Simulation summary

We ran r2SCAN on Ag2GeO3 (P212121) and found that its principal component of the electric field gradient at the germanium site is -6.85 ×10²¹ V/m², its EFG asymmetry (Ge) is 0.83, its Ge quadrupolar coupling constant CQ (absolute value) is 32.5 MHz and its frequency of the uppermost Ge NQR line is 5.09 MHz. When monoclinic Sr4AsPCl2 (P2/m, no. 10) is calculated with r²SCAN+rVV10, the principal component of the electric field gradient at the arsenic site is 4.83 ×10²¹ V/m², the EFG asymmetry (As) is 0.13, the As quadrupolar coupling constant CQ (absolute value) is 36.3 MHz, the frequency of the uppermost As NQR line is 18.2 MHz, the principal component of the electric field gradient at the phosphorus site is 2.03 ×10²¹ V/m² and the EFG asymmetry (P) is 0.13.